Simulation summary

We ran PET-OMat-S (machine-learned potential) on LaHfGe (space group P4/nmm, no. 129) and found that its modulus of rigidity (Hill average) is 19.99 GPa, its E_VRH is 53.67 GPa, its elastic stiffness coefficient c11 is 94.69 GPa, its elastic stiffness coefficient c12 is 58.96 GPa, its elastic stiffness coefficient c13 is 37.41 GPa and its elastic stiffness coefficient c33 is 69.27 GPa.
We ran AM05 on SrAl2Se4 (space group P4/nbm) and found that its harmonic mean of the directional hole effective masses is 0.731 m₀.